Calculated properties

We ran DFT (PBEsol) on tetragonal Sn8Ni2AuPd in I4/mmm and found that its volume of the conventional unit cell (24 atoms) is 519.7 Å³.
We ran r2SCAN+D4 on orthorhombic ordered Mg0.5Zn0.5O in Pmmn and found that its volume of the conventional unit cell (8 atoms) is 75.48 Å³.